Simulation summary

Within r2SCAN+rVV10, In₄BiTe₂ in I4₁/amd, #141 is found to have a total magnetic moment per formula unit of 0.00 μB.